| compound | symmetry | functional | cell volume V (Z = 2) [Å³] |
|---|---|---|---|
| monoclinic I$_4$MnSn | C2/m | r2SCAN+U | 480.6 |